Crystal & Symmetry & System & Method & Remark & Result \\
\hline
beta-Ga2O3 & C2/m & C on O's site next to Ti on Ga's site & r²SCAN & C_O–Ti_Ga(+6) has rearranged away from the named sites; C_O–Ti_Ga(+6) may not be converged; the host may rearrange around C_O–Ti_Ga(+6); C_O(+5) may not be converged & binding energy (positive if they attract) (C_O(+5) + Ti_Ga(+1) → C_O–Ti_Ga(+6)) -1.41 eV \\
zircon (ZrSiO$_{4}$) & - & Si-site Al paired with Si-site Al (Al$_{\mathrm{Si}}$–Al$_{\mathrm{Si}}$) & HSE & Al_Si–Al_Si(+2) can rearrange into a lower defect; the host may rearrange around Al_Si–Al_Si(+2) & binding energy (positive if they attract) (Al_Si(+1) + Al_Si(+1) → Al_Si–Al_Si(+2)) 0.93 eV \\